* EuDyCuS3 (Pnma): r2SCAN net magnetic moment excluding Dy 4f moments 0.00 μB per formula unit